Simulation summary

r2SCAN+rVV10 predicts that CaMgCdCl6 (space group P-31c) has an E_above_hull of 12 meV per atom, an E_coh per atom of 3.61 eV atom⁻¹ and a ρ_calc of 2.97 g/cm3.
r2SCAN predicts that hexagonal AlAgSc (space group P6₃/mmc) has an optical reflectivity R at 450 nm of 39 %, an optical reflectivity R at 550 nm of 47 %, an optical reflectivity R at 633 nm of 58 % and an optical reflectivity R at 650 nm of 60 %.
r2SCAN+U predicts that monoclinic NiBiLi₄O₆ (space group C2) has an effective mass mn* for electrons 11° away from the a axis of 3.5 m0, an electron effective mass at 11° from the normal to the ab plane of 4.6 m0 and an electron effective mass along b of 5.7 m0.
r2SCAN+rVV10 with HSE06 band edges gives F-43m CdS(110) on P42/mnm TiO2(110) a VBO (CdS relative to TiO₂) of 1.96 eV and a CBO (CdS relative to TiO₂) of 0.69 eV.
r2SCAN+U gives α-CrLi₃F₆ a calculated E_gap of 4.27 eV.
r2SCAN+rVV10 predicts that Na10Se4S (space group I4/m) has an average atomic basin volume of sodium from Bader analysis of 10.5 Å3, an average atomic basin volume of selenium from Bader analysis of 55.0 Å3 and an average atomic basin volume of sulfur from Bader analysis of 49.8 Å3.
r2SCAN gives MgZn4O5 (space group P3m1) an electron effective mass in the ab plane of 0.24 m0 and an electron effective mass along c of 0.51 m0.
r2SCAN predicts that monoclinic Bi₂Ba₂O₅ (space group P2₁/c) has a shear modulus μ of 25.0 GPa, a Young's modulus of elasticity of 64.1 GPa, a Poisson ratio of 0.28, a ρ_calc of 7.56 g/cm3, a modulus of hydrostatic compression of 43.3 GPa and a universal anisotropic index of 1.6.
r2SCAN+U+rVV10 predicts that Ca2MnCl6 (space group Pnnm) has a paramagnetic Curie–Weiss temperature of 0.14 K.
r2SCAN+rVV10 gives Rb2MgGeCl6 (space group Fm-3m) an occupied Cl 3p band centre relative to the VBM of -2.31 eV.
r2SCAN+rVV10 with HSE06 band edges gives P-4m2 InGaAs2(112) [zincblende (110)] on P63/mmc MoSe2(0001) a VBO (InGaAs₂ relative to MoSe₂) of 0.352 eV and a CBO (InGaAs₂ relative to MoSe₂) of -0.490 eV.
r2SCAN gives InAl5 (space group P4/mmm) (remark: doubtful) a mean density of states in a window of roughly ±0.4 eV centred on EF of 0.367 states/eV per atom.
PBEsol+U predicts that cubic MnMgF₆ (space group Fm3̄m) (UUDD spin arrangement) has a calculated E_gap of 2.82 eV.
r2SCAN gives triclinic IrPdAg₂F₈ (space group P1̄) an effective hole mass 5° away from the [11̄0] direction of 1.5 m0 and a hole effective mass at 5° from the normal to the ab plane of 6.9 m0.
r2SCAN gives weberite-type La3TaO7 (space group Cmcm) a Δa/a (%) per 1% ΔV/V of 0.15, a Δb/b (%) per 1% ΔV/V of 0.54 and a Δc/c0 in percent at a ΔV/V0 of 1% of 0.31.
r2SCAN+U predicts that monoclinic TaFeLaCaO₆ (space group Pc) has a magnitude of CQ(La) of 54.1 MHz, a highest La NQR frequency of 11.4 MHz, a principal component of the electric field gradient at the iron site of 17.2 ×10²¹ V/m², a (Vxx − Vyy)/Vzz at the Fe site of 0.16, a principal component of the electric field gradient at the tantalum site of -5.05 ×10²¹ V/m² and a (Vxx − Vyy)/Vzz at the Ta site of 0.94.
DD-RSH-CAM predicts that V(As) in orthorhombic Ga₅As₃Se₃ (space group Pmm2) (remark: further charges may be stable) has a (3+/+) level relative to the valence band maximum of 0.08 eV, a (3+/+) level's depth below the conduction band minimum of 1.61 eV, a (+/-) level relative to the valence band maximum of 0.73 eV, a (+/-) level's depth below the conduction band minimum of 0.96 eV, a (-/2-) level relative to the valence band maximum of 1.50 eV and a (-/2-) level's depth below the conduction band minimum of 0.20 eV.
HSE06 gives CaBi4O9 (space group P2/c) an aa component of the lattice thermal conductivity tensor at room temperature (phonon Boltzmann equation, DFT-HSE06) of 1.35 W m⁻¹ K⁻¹, a lattice thermal conductivity along the b axis at room temperature from the Boltzmann transport equation with HSE06 of 1.29 W m⁻¹ K⁻¹, a HSE06 lattice thermal conductivity κ_lat in the c direction at room temperature from the phonon Boltzmann equation of 1.73 W m⁻¹ K⁻¹, a phonon mean free path at which the normalized cumulative κL reaches 0.5 (BTE with HSE06, T = 300 K) of 16.0 nm, a directionally averaged lattice thermal conductivity κL of the isotopically pure crystal at room temperature from the HSE06 phonon BTE of 1.45 W m⁻¹ K⁻¹ and a relative weight of the four-phonon channel in the scattering of phonons that carry heat, from HSE06-based Boltzmann transport at room temperature of 13.2 %.
PBEsol gives monoclinic Fe₂Y₂CSi₂ (space group C2/m) a mean density of states in a window of roughly ±0.2 eV centred on EF of 0.466 states/eV per atom.
r2SCAN predicts that trigonal OsScBaO₆ (space group P312) has a color coordinate L* of 57, a CIELAB a* of -3, a CIELAB b* of -8 and a CIE 1976 a,b chroma of 8.
r2SCAN predicts that YbPdGa2 (space group Cmcm) has a formation energy per atom of -0.77 eV atom⁻¹.
r2SCAN gives hexagonal Ta₅LaN₄ (space group P6₃/mmc) a formation energy per atom of -1.01 eV atom⁻¹.
r2SCAN predicts that orthorhombic Zn₂AuPt (space group Cmmm) has a nearest-neighbour Au–Zn distance of 2.72 Å and a nearest-neighbour Pt–Zn distance of 2.72 Å.
r2SCAN and r2SCAN+rVV10 predicts that rhombohedral HfSe₂ (space group R3̄m) has a low-frequency dielectric constant of 32.7. In the lab, HfSe2 (P-3m1) shows a static permittivity of 38.2 (in the basal plane, infrared reflectivity).
r2SCAN predicts that monoclinic Mg₂Ba₂Te₃Se (space group Pm) has an average bond length from Te to its 3 closest atoms of 3.037 Å and an average bond length from Se to its 3 closest atoms of 2.904 Å.
r2SCAN+rVV10 predicts that monoclinic Ga₄SrO₇ (space group C2/c) has a shear modulus μ of 36 GPa and a Young's modulus of elasticity of 98 GPa.
r2SCAN + spin-orbit coupling gives Heusler GaNbCo₂ a m_orb(Co) for M ∥ a of 0.032 Bohr magnetons and a m_orb(Nb) for M ∥ a of -0.005 Bohr magnetons.
r2SCAN gives SrAsO3 (space group P1) a hole effective mass mh* at 5° from [010] of 2.4 m0 and an effective hole mass along a direction 7° from the a axis of 11 m0.
r2SCAN+U+rVV10 gives monoclinic VKCs₂I₆ (space group C2/m) a magnitude of the V spin magnetic moment with spin-orbit coupling of 2.00 Bohr magnetons and a total spin moment M_spin with spin–orbit coupling (SOC) of 2.01 μB per formula unit.
r2SCAN+U predicts that monoclinic CoAgF₅ (space group C2/c) has a Δa/a (%) per 1% ΔV/V of 0.21, a Δb/b (%) per 1% ΔV/V of 0.42 and a Δc/c0 in percent at a ΔV/V0 of 1% of 0.38.
r2SCAN predicts that triclinic Al₄GaCu₇ (space group P1̄) has a volume-normalized absorption cross section of a small nanosphere in water (400–700 nm) of 11 μm²/μm³ and a volume-normalized absorption cross section of a small nanosphere in water (700–1350 nm) of 5.1 μm²/μm³.
r2SCAN gives orthorhombic ordered Ba₀.₂Ca₀.₈ (space group Immm) a Drude plasma frequency of 1.78 eV, a vF,rms of 2.86 ×10⁵ m/s, a ρ·λ of 49.7 ×10⁻¹⁶ Ω m², a smallest intraband plasma frequency of 1.53 eV, a largest principal plasma frequency of 1.98 eV and a resistivity scaling figure of merit ρλ for the best axis of 40.4 ×10⁻¹⁶ Ω m².